Simulation summary

formula	symmetry	case	theory	remark	initial-state contribution to the core-level shift [eV]
orthorhombic MgV2O5	#63	V 2p core level, reference: vanadium, in space group 229	r2SCAN meta-GGA	-	1.23
SrCuO2	Cmcm	Cu 2p core level, reference: copper, in space group 225	r2SCAN meta-GGA	Divalent Cu's line probably comes out about 2 eV too low, so even the shift's sign may be wrong	0.05